| Crystal | Symmetry | Case | Functional | Result |
|---|---|---|---|---|
| CaRh2O6 | P-31m | - | r2SCAN meta-GGA | principal EFG component V_zz at the O site -6.71 ×10²¹ V/m²; EFG asymmetry (O) 0.77; size of the O NMR quadrupolar coupling C_Q 4.15 MHz; highest nuclear quadrupole resonance frequency of oxygen 1.14 MHz |
| FeCu2Al4 | R3m | R3m order with 75% unlike pairs | PET-OMat-S (machine-learned potential) | ΔH_f -0.24 eV atom⁻¹ |
| ordered Cd0.25Zn0.75Se | P-43m | Mg_i defect | the study of a defect (r²SCAN, against HSE06's band edges) | defect formation enthalpy at mid-gap E_F under the growth conditions most favourable to the defect 1.15 eV; midgap interstitial formation energy E_form relative to the elemental phase -0.27 eV |
| Rb3Ac2ScTe6 | C2/m | - | r²SCAN+rVV10 | average volume per atom 39.9 A^3/atom |
| Pd2Al3 | P6_3/mmc | - | HSE06 hybrid DFT | density of states N(E) averaged over approximately E_F ± 0.2 eV 0.296 states/eV per atom |
| CuRh3 | P4/mmm | - | PET-OMat-S (machine-learned potential) | wavenumber of the lowest-lying optical phonon at the Brillouin zone centre (negative if imaginary) 125.6 1/cm |
| La2PdPt3Al4 | P-4m2 | - | r2SCAN meta-GGA | L* 79; CIELAB red-green coordinate a* 1; CIE 1976 b* coordinate 7; C* (CIELAB color) 7 |
| InOCl | Pmmn | - | r²SCAN+rVV10 | principal EFG component V_zz at the In site -5.95 ×10²¹ V/m²; EFG asymmetry (In) 0.85; size of the In NMR quadrupolar coupling C_Q 111 MHz; highest nuclear quadrupole resonance frequency of indium 17.4 MHz; principal EFG component V_zz at the O site 3.05 ×10²¹ V/m²; EFG asymmetry (O) 0.28 |
| Co4NiSi10 | I4/mmm | Mn_Co defect (site 1 of 2), doped with 25% manganese | DFT (PBEsol) | length of lattice vector a 3.708 Å; unit-cell edge length c 27.92 Å; doped-site bond distance d_avg, averaged over the 8 nearest neighbours 2.407 Å; volume change per atom 1.946 % |
| Zr2O(AsO4)2 | Cmce | - | r2SCAN meta-GGA | rms atomic displacement of zirconium per Cartesian direction at 0 K 0.033 Å; rms atomic displacement of arsenic per Cartesian direction at 0 K 0.033 Å; rms atomic displacement of oxygen per Cartesian direction at 0 K 0.063 Å |
| Y3RuZn2 | P4/mmm | - | r2SCAN meta-GGA | imaginary dielectric function ε_2 (interband only) at 3 eV 9.5; imaginary dielectric function ε_2 (interband only) at 5 eV 8.5 |
| Sc6Tl2InS3 | C2/m | - | r²SCAN+rVV10 | average volume per atom 20.7 A^3/atom |